* chalcopyrite BeSnAs₂: r²SCAN electronic permittivity by r2SCAN 11.47
* Sc₃BO₆ (space group Cmc2₁, no. 36): r²SCAN electronic permittivity by r2SCAN 4.26
* KNaSn2Cl6 (space group R3): r²SCAN electronic permittivity by r2SCAN 3.30
* C₄N₆ (space group Cmce, no. 64): r²SCAN electronic permittivity by r2SCAN 2.85
* ordered InAs₀.₂₅P₀.₇₅ (space group Amm2, no. 38): r²SCAN electronic permittivity by r2SCAN 10.26
* forsterite (Mg₂SiO₄): r²SCAN electronic permittivity by r2SCAN 2.73
* Sn6SiO8 (space group P63mc): r²SCAN electronic permittivity by r2SCAN 5.13
* CuBC₄N₄ (space group P4̄3m, no. 215): r²SCAN electronic permittivity by r2SCAN 3.14